First-principles data

Calculations on Na2Sr6Rh [Fm-3m] with r2SCAN yield a D(EF) of 0.62 per eV per atom.
With r2SCAN, we obtain for SrMg2PtZn [I4mm] a D(EF) of 0.44 per eV per atom.
Calculations on YCo2SiC [No. 63] with r2SCAN yield a D(EF) of 0.33 per eV per atom.
Calculations on Pt2Mo-type MoNi2 with r2SCAN yield a D(EF) of 0.69 per eV per atom.
With r2SCAN, we obtain for Pd7P [No. 41] a D(EF) of 0.52 per eV per atom.
With r²SCAN+rVV10, we obtain for GeTaS3 [No. 62] a D(EF) of 0.31 per eV per atom.
Calculations on Ca2Mg3Au2In [No. 8] with r2SCAN yield a D(EF) of 0.46 per eV per atom.
With r2SCAN, we obtain for Pt7GaGe2Bi2 [No. 139] a D(EF) of 0.50 per eV per atom.
Calculations on Ba3Au9Sn2 [Immm] with r2SCAN yield a D(EF) of 0.32 per eV per atom.
Calculations on Mg2NiPd [No. 225] with r2SCAN yield a D(EF) of 0.44 per eV per atom.
Calculations on Au2Al2Sn [No. 194] with r2SCAN yield a D(EF) of 0.25 per eV per atom.
With r2SCAN, we obtain for Cr9CoB6 [I4/m] a D(EF) of 0.54 per eV per atom.